Computed values

Crystal; Space group; Theory; Result
Rb6Ba2Pd; P-3m1; r2SCAN+rVV10, harmonic, at constant volume; constant-volume heat capacity at 298 K (r2SCAN, harmonic approximation) 223.2 J/(mol K)
Ti5TaCo6; Immm; DFT (r2SCAN); "E above hull 9 meV atom⁻¹; cohesive energy E_c 5.34 eV atom⁻¹; N(E_F) 0.63 per eV per atom; unrenormalised electronic heat capacity coefficient 17.9 mJ/(mol K²); theoretical density 7.92 g/cc; ΔE_f with SOC -0.367 eV atom⁻¹"
PdAu5Zn6; Cmmm; DFT (r2SCAN); "E above hull 7 meV atom⁻¹; cohesive energy E_c 2.79 eV atom⁻¹; N(E_F) 0.25 per eV per atom; unrenormalised electronic heat capacity coefficient 7.0 mJ/(mol K²); theoretical density 13.39 g/cc; ΔE_f with SOC -0.292 eV atom⁻¹"
Cu6Zn3Ga; P21/m; DFT (r2SCAN); "E above hull 17 meV atom⁻¹; cohesive energy E_c 3.15 eV atom⁻¹; N(E_F) 0.26 per eV per atom; unrenormalised electronic heat capacity coefficient 6.1 mJ/(mol K²); theoretical density 8.70 g/cc"
La5Cu2Bi; I4/mcm; DFT (r2SCAN); "E above hull 42 meV atom⁻¹; cohesive energy E_c 4.10 eV atom⁻¹; N(E_F) 0.90 per eV per atom; unrenormalised electronic heat capacity coefficient 16.96 mJ/(mol K²); theoretical density 7.12 g/cc; ΔE_f with SOC -0.378 eV atom⁻¹"
Mg2SnTe3; Immm; DFT (PBEsol); "lowest ω_opt(Γ) (< 0 if imaginary) 53.55 cm-1; orientation-averaged linear thermal expansion coefficient α_L(300 K) 21.89 ppm/°C; Grüneisen constant γ at 300 K 2.201; C_p at 300 K 151.98 J/(mol K); entropy at 298.15 K 269.16 J/(mol K)"
Sc3Cu8In; P3m1; DFT (r2SCAN); "E above hull 31 meV atom⁻¹; cohesive energy E_c 4.06 eV atom⁻¹; N(E_F) 0.52 per eV per atom; unrenormalised electronic heat capacity coefficient 14.8 mJ/(mol K²); theoretical density 7.17 g/cc"
Ba6Pt2N; P21/c; DFT (r2SCAN); "E above hull 73 meV atom⁻¹; cohesive energy E_c 3.76 eV atom⁻¹; N(E_F) 0.73 per eV per atom; unrenormalised electronic heat capacity coefficient 15.48 mJ/(mol K²); theoretical density 6.19 g/cc; ΔE_f with SOC -0.579 eV atom⁻¹"